First-principles data

Ta6PdSn in P3, No. 143 | r2SCAN | unit-cell volume: 429.2 Å³ | number of formula units Z: 3 | volume per atom: 17.88 Å³
Ta2Se in P4/nmm | r²SCAN+rVV10 | unit-cell volume (6 atoms): 113.2 Å³
LuWN2 in P6_3/mmc, No. 194 | r2SCAN | unit-cell volume (Z = 2): 89.92 Å³
SrNbP2O8 in C2/m, No. 12 | WC | unit-cell volume: 320.6 Å³ | number of formula units Z: 2
K3MnFeS4 in P1, No. 1 | HSE06 | unit-cell volume (Z = 1): 262.3 Å³
SrSc2HfO6 in Pmc2_1, No. 26 | PBEsol | unit-cell volume (Z = 2): 239.5 Å³
RbCrF3 in C2/c | r²SCAN+U | unit-cell volume: 610.8 Å³ | number of atoms in the cell: 40
ordered CaTa0.5Nb0.5O2F in Pbcm, No. 57 | r2SCAN | unit-cell volume (40 atoms): 506.8 Å³
HfAuSi2 in P4/nmm, No. 129 | BLYP | unit-cell volume (Z = 2): 145.0 Å³ | volume per atom: 18.12 Å³
Ta3Nb3Sn2 in R32, No. 155 | PBEsol | unit-cell volume (hexagonal axes): 436.6 Å³ | number of formula units Z: 3
HfSnTeSSe2 in P1, No. 1 | r2SCAN | unit-cell volume (6 atoms): 203.2 Å³
zinc-blende scandium mononitride in F-43m, No. 216 | r2SCAN | unit-cell volume: 115.6 Å³ | number of atoms in the cell: 8
Hf(SCN)2S in C2/m, No. 12 | r²SCAN+rVV10 | unit-cell volume (32 atoms): 680.3 Å³ | volume per atom: 21.26 Å³
Mg3IrAu2 in P4/mmm, No. 123 | PBEsol | unit-cell volume (6 atoms): 98.04 Å³ | volume per atom: 16.34 Å³
AgGaTeS in I2_12_12_1, No. 24 | r2SCAN | unit-cell volume: 411.4 Å³ | number of formula units Z: 4
carbon diselenide in P4_2/mnm, No. 136 | rev-vdW-DF2 | unit-cell volume (6 atoms): 182.8 Å³ | volume per atom: 30.47 Å³
Mg2PbSnSe4 in Pmm2, No. 25 | LDA | unit-cell volume (8 atoms): 188.2 Å³ | volume per atom: 23.53 Å³
La3GaCl3 in Pm-3m, No. 221 | r²SCAN+rVV10 | unit-cell volume (7 atoms): 210.5 Å³
Ti4NbN5 in R-3m, No. 166 | GFN1-xTB (tight binding) | unit-cell volume (hexagonal axes, Z = 3): 256.7 Å³
Zr2CS2 in I4/mmm, No. 139 | rVV10 | unit-cell volume: 210.8 Å³ | number of formula units Z: 2
ScCrS3 in Pnma, No. 62 | r2SCAN | unit-cell volume: 352.2 Å³ | number of atoms in the cell: 20
Y2PtP2S in Cm, No. 8 | r²SCAN+rVV10 | unit-cell volume (12 atoms): 238.7 Å³
Mg4Ge2SnSiN8 in P1, No. 1 | optB88-vdW | unit-cell volume: 199.6 Å³ | number of formula units Z: 1
PtPdAgMg in Pmmm | PBEsol | unit-cell volume (Z = 1): 61.82 Å³